Simulation summary

Within r²SCAN+rVV10, ordered TaTe₁.₅Se₀.₅ in P6̄m2, #187 is found to have a closest Ta–Se contact distance of 2.64 Å and a closest Ta–Te contact distance of 2.79 Å.